When Fe2HfSn (Fm-3m) is calculated with r2SCAN, the states at the Fermi level per eV per atom of its element (Fe 3d) is 0.91, the states at the Fermi level per eV per atom of its element (Hf 5d) is 0.21, the states at the Fermi level per eV per atom of its element (Sn 5s) is 0.008 and the states at the Fermi level per eV per atom of its element (Sn 5p) is 0.092.
When Hf2ZrPd2Cu2As4 (Pm) is calculated with r2SCAN, the states at the Fermi level per eV per atom of its element (Hf 5d) is 0.71, the states at the Fermi level per eV per atom of its element (Zr 4d) is 0.93, the states at the Fermi level per eV per atom of its element (Pd 4d) is 0.24, the states at the Fermi level per eV per atom of its element (Cu 3d) is 0.095, the states at the Fermi level per eV per atom of its element (As 4s) is 0.016 and the states at the Fermi level per eV per atom of its element (As 4p) is 0.15.
When PdAuZnGa (F-43m) is calculated with r2SCAN, the states at the Fermi level per eV per atom of its element (Pd 4d) is 0.22, the states at the Fermi level per eV per atom of its element (Au 5d) is 0.084, the states at the Fermi level per eV per atom of its element (Zn 3d) is 0.008, the states at the Fermi level per eV per atom of its element (Ga 4s) is 0.12 and the states at the Fermi level per eV per atom of its element (Ga 4p) is 0.39.
We ran r2SCAN on RhZn3 (Pmmn) and found that its states at the Fermi level per eV per atom of its element (Rh 4d) is 0.54 and its states at the Fermi level per eV per atom of its element (Zn 3d) is 0.009.
We ran r2SCAN on La2PdGe2 (C2/m) and found that its states at the Fermi level per eV per atom of its element (La 5d) is 0.61, its states at the Fermi level per eV per atom of its element (La 4f) is 0.050, its states at the Fermi level per eV per atom of its element (Pd 4d) is 0.13, its states at the Fermi level per eV per atom of its element (Ge 4s) is 0.012 and its states at the Fermi level per eV per atom of its element (Ge 4p) is 0.17.
We ran r2SCAN on MnRh (Pm-3m) and found that its states at the Fermi level per eV per atom of its element (Mn 3d) is 0.34 and its states at the Fermi level per eV per atom of its element (Rh 4d) is 1.08.
We ran r2SCAN on Sc12Co6Bi (Im-3) and found that its states at the Fermi level per eV per atom of its element (Sc 3d) is 0.31, its states at the Fermi level per eV per atom of its element (Co 3d) is 0.31, its states at the Fermi level per eV per atom of its element (Bi 6s) is 0.008 and its states at the Fermi level per eV per atom of its element (Bi 6p) is 0.090.
We ran r2SCAN on Ag2Ga4Al3 (C2/m) and found that its states at the Fermi level per eV per atom of its element (Ag 4d) is 0.053, its states at the Fermi level per eV per atom of its element (Ga 4s) is 0.083, its states at the Fermi level per eV per atom of its element (Ga 4p) is 0.30 and its states at the Fermi level per eV per atom of its element (Al 3p) is 0.23.